First-principles data

compound, space group, theory, result
PtCuAu3, "C2/c, monoclinic", DFT-r2SCAN, conventional cell volume (20 atoms) 319.6 Å³; volume per atom 15.98 Å³
HoVO3, Pnma, r²SCAN+rVV10, conventional cell volume 220.4 Å³; number of formula units Z 4; volume per atom 11.02 Å³
Sc12Co6Sb, "Im-3, cubic", DFT-r2SCAN, conventional cell volume 725.0 Å³; number of atoms in the cell 38
AgAlSiO4, "I-4, tetragonal", optB86b-vdW, conventional cell volume (14 atoms) 190.3 Å³
SrYSi, "I4/mmm, tetragonal", BEEF-vdW, conventional cell volume 359.0 Å³; number of formula units Z 4
Na2Cu2F7, "Imma, orthorhombic", DFT-r2SCAN, conventional cell volume (44 atoms) 530.6 Å³; volume per atom 12.06 Å³
SrFePtP2, I-4m2, DFT-HSE06, conventional cell volume (10 atoms) 175.6 Å³; volume per atom 17.56 Å³
EuCr2Si2, "I4/mmm, tetragonal", DFT-r2SCAN, conventional cell volume (10 atoms) 181.0 Å³
Zr3Ti3Pb2, "P-6m2, hexagonal", MACE-MPA-0 (machine-learned potential), conventional cell volume 166.0 Å³; number of formula units Z 1; volume per atom 20.75 Å³
IrTe6Br3, "R-3c, rhombohedral", DFT (LDA), conventional cell volume (hexagonal axes) 1755 Å³; number of atoms in the cell 60
Fe6CoGe, "P4/mmm, tetragonal", DFT-r2SCAN, conventional cell volume (8 atoms) 94.96 Å³
InGa2AlP4, "Cm, monoclinic", DFT-r2SCAN, conventional cell volume 345.8 Å³; number of atoms in the cell 16; volume per atom 21.61 Å³
KLiZnO2, P3m1, DFT-r2SCAN, conventional cell volume (5 atoms) 62.81 Å³
rock-salt HfN, "Fm-3m, cubic", PW91, conventional cell volume 93.80 Å³; number of atoms in the cell 8; volume per atom 11.72 Å³
Pb3SSeTe, "P3m1, trigonal", MACE-MPA-0 (machine-learned potential), conventional cell volume 185.3 Å³; number of formula units Z 1; volume per atom 30.88 Å³
ScInS3, "P2_1/m, monoclinic", rev-vdW-DF2, conventional cell volume (Z = 2) 242.8 Å³; volume per atom 24.27 Å³
cubic InN, -, DFT-PBE, conventional cell volume 128.9 Å³; number of formula units Z 4
ilmenite-type ZnSiO3, R-3, MACE-MPA-0 (machine-learned potential), "conventional cell volume (hexagonal axes, Z = 6) 279.9 Å³; volume per atom 9.329 Å³"
ZnGa2P4, "C222_1, orthorhombic", DFT-r2SCAN, conventional cell volume (28 atoms) 573.7 Å³
In4AlP5, R3m, GFN1-xTB (tight binding), conventional cell volume (hexagonal axes) 762.7 Å³; number of formula units Z 3
cristobalite-like BPO4, -, DFT-r2SCAN, conventional cell volume 126.5 Å³; number of atoms in the cell 12; volume per atom 10.54 Å³
Zr5Ti3Se8, "Cm, monoclinic", DFT-PBEsol, conventional cell volume 600.3 Å³; number of atoms in the cell 32
CaNi4Ga4, "P4_2/nmc, tetragonal", DFT-r2SCAN, conventional cell volume (Z = 2) 263.5 Å³
Se, "P3_121, trigonal", PBE+D3, conventional cell volume 77.16 Å³; number of atoms in the cell 3; volume per atom 25.72 Å³
Sr(OH)2, "Pnma, orthorhombic", DFT-r2SCAN, conventional cell volume 232.6 Å³; number of atoms in the cell 20
Ta2Si3, "C2/m, monoclinic", PET-OMat-S (machine-learned potential), conventional cell volume 152.6 Å³; number of atoms in the cell 10
ZnIn2SnN4, "Pmn2_1, orthorhombic", DFT-r2SCAN, conventional cell volume 232.2 Å³; number of formula units Z 2
Zr5Si3O, P63/mcm, DFT-r2SCAN, conventional cell volume (18 atoms) 303.1 Å³; volume per atom 16.84 Å³
InGa3Al4Sb8, "R3m, rhombohedral", DFT-PBEsol, conventional cell volume (hexagonal axes) 1426 Å³; number of atoms in the cell 48; volume per atom 29.70 Å³
TaNbCN, Imm2, DFT-PBE, conventional cell volume 179.9 Å³; number of atoms in the cell 16
Sn2PtS6, P-3m1, r²SCAN+rVV10, conventional cell volume (Z = 1) 194.3 Å³
MgZnSi2P4, I-4, PET-MAD-S 1.6+D3(BJ) (machine-learned potential), conventional cell volume 314.9 Å³; number of formula units Z 2